Zn₆S₂SeTe₃ (space group P3m1, #156)
functional: r2SCAN meta-GGA
theoretical band gap: 0.79 eV